Computed values

monoclinic Ba₂Pd₆PtSb [C2/m] | DFT (r2SCAN) | shear modulus of elasticity 31.3 GPa | E-modulus 82.8 GPa | Poisson's ratio σ 0.32 | crystallographic density D_x 8.95 g/cc | bulk modulus under hydrostatic loading 73.9 GPa | universal anisotropy 0.41